{"compound": "alpha-gallium nitride", "system": "substitutional As on the N site complexed with a H interstitial defect", "method": "HSE06", "remark": "shallow levels aren't counted", "highest thermodynamically stable charge state [e]": 1, "lowest stable charge state [e]": -1}
{"compound": "diamond-cubic germanium", "space_group": "Fd-3m", "system": "substitutional As atom complexed with a substitutional Sb atom", "method": "HSE06", "remark": "shallow levels aren't counted", "highest thermodynamically stable charge state [e]": 2, "lowest stable charge state [e]": 0}